Calculated properties

PET-OMAD-S (machine-learned potential) predicts that cubic N₄ScTi₃ (Pm3̄m, #221) has an average linear thermal expansion coefficient at 300 K of 9.139 ×10⁻⁶ K⁻¹, a Grüneisen parameter at 300 K of 2.154, a molar heat capacity at constant pressure and 300 K of 147.28 J/(mol K) and a third-law entropy at 298.15 K of 113.60 J/(mol K). a learned potential, harmonic, at constant volume, on a structure that the potential relaxed and DFT didn't gives monoclinic LiO₃RbSi (Cc, #9) a constant-volume heat capacity CV at 298 K (MLIP, harmonic approximation) of 105.0 J/(mol K). PET-OMAD-S (machine-learned potential) predicts that trigonal ordered Cd₀.₅Zn₀.₅S (P3m1, #156) has a lowest optical phonon frequency at Γ (imaginary shown as negative) of 53.51 1/cm, an average linear thermal expansion coefficient at 300 K of 5.454 ×10⁻⁶ K⁻¹, a linear thermal expansion coefficient perpendicular to the c axis at 300 K of 5.668 ×10⁻⁶ K⁻¹, a linear expansion coefficient α∥c at 300 K of 5.027 ×10⁻⁶ K⁻¹, a Grüneisen parameter at 300 K of 0.618 and a molar heat capacity at constant pressure and 300 K of 45.94 J/(mol K). PET-OMAD-S (machine-learned potential) gives trigonal ordered GaP₀.₅Sb₀.₅ (P3m1, #156) a third-law entropy at 298.15 K of 66.58 J/(mol K). PBEsol, harmonic gives chalcopyrite cadmium germanium diarsenide (CdGeAs2) an upper edge divided by lower edge of the lowest-frequency gap in the PBEsol phonon spectrum (1 if none) of 1.14, a zero-point vibrational energy calculated with PBEsol of 28.7 meV/atom, a vibrational contribution to the entropy at T = 298 K from DFT-PBEsol of 150.0 J/(mol K) and an isochoric heat capacity at T = 298 K from harmonic lattice dynamics (DFT-PBEsol) of 94.4 J/(mol K). Experimentally, CdGeAs2 (I-42d) has a standard entropy of 153 J/(mol K) (298 K, integrated from measured Cp, low-temperature calorimetry) and a heat capacity of 96 J/(mol K). PET-OMat, quasi-harmonic to first order, at constant pressure (on a structure that the potential relaxed and DFT didn't) gives hexagonal AgAsYb (P6̄2m, #189) a constant-pressure heat capacity at 300 K from a machine-learning potential of 75.6 J/(mol K). GGA-PBEsol gives cubic AlCu₂Ni (F4̄3m, #216) a lowest optical phonon frequency at Γ (imaginary shown as negative) of 177.3 1/cm, an average linear thermal expansion coefficient at 300 K of 13.22 ×10⁻⁶ K⁻¹, a Grüneisen parameter at 300 K of 2.056, a molar heat capacity at constant pressure and 300 K of 94.80 J/(mol K) and a third-law entropy at 298.15 K of 120.72 J/(mol K). r2SCAN, harmonic predicts that hexagonal CdCsP (P6₃/mmc, #194) has a ratio of the upper to the lower edge of the first phononic band gap (r2SCAN, 1 if gapless) of 1.79, an E_ZPE (r2SCAN) of 22.5 meV/atom and a r2SCAN phonon entropy Sph(298 K) of 136.5 J/(mol K). PET-OMat, anharmonic (SCPH), at 300 K, on a structure that the potential relaxed and DFT didn't predicts that Ba2AsH (R-3m) (temperature: 300) has an equilibrium volume at 300 K (SCPH, MLIP) of 34.52 Å³/atom and a MLP-based SCPH phonon entropy Sph at 300 K of 161.2 J/(mol K). PBEsol, quasi-harmonic to first order, at constant pressure predicts that cubic PaTc₂Zr (Fm3̄m, #225) has a heat capacity at constant pressure at 300 K by PBEsol of 100.0 J/(mol K). PBEsol, harmonic predicts that cubic GaMgPd₂ (Fm3̄m, #225) has a PBEsol first phonon gap edge ratio (upper/lower, 1 if gapless) of 1.68, a zero-point vibrational energy calculated with PBEsol of 29.2 meV/atom, a vibrational contribution to the entropy at T = 298 K from DFT-PBEsol of 143.6 J/(mol K) and an isochoric heat capacity at T = 298 K from harmonic lattice dynamics (DFT-PBEsol) of 94.0 J/(mol K). GGA-PBEsol predicts that hexagonal CaPt₅ (P6/mmm, #191) has a lowest optical phonon frequency at Γ (imaginary shown as negative) of 52.42 1/cm, an average linear thermal expansion coefficient at 300 K of 7.887 ×10⁻⁶ K⁻¹, a linear thermal expansion coefficient perpendicular to the c axis at 300 K of 7.304 ×10⁻⁶ K⁻¹, a linear expansion coefficient α∥c at 300 K of 9.054 ×10⁻⁶ K⁻¹, a Grüneisen parameter at 300 K of 1.978 and a molar heat capacity at constant pressure and 300 K of 149.16 J/(mol K).